DFT results

- MnGaP2O8 in C2: PBEsol+SOC (remark: another spin order may be lower) magnetic moment per formula unit 4.00 μB